First-principles data

## LaCo3Pd2 (Cmmm, no. 65), -3% strain along the [010] axis, no transverse cell relaxation
PBEsol+DMFT results
calculated bandgap energy: 0.00 eV

## Fr2AsCl5 (I4mm, no. 107)
Hartree-Fock results
calculated bandgap energy: 10.12 eV

## PdSiSe3 (C2/m, no. 12)
HSE06 hybrid DFT results
calculated bandgap energy: 1.83 eV

## ZnAlAsS (R3m, no. 160), under biaxial strain of +3% in the (10-10) plane, other dimensions fixed
HSEsol results
calculated bandgap energy: 1.76 eV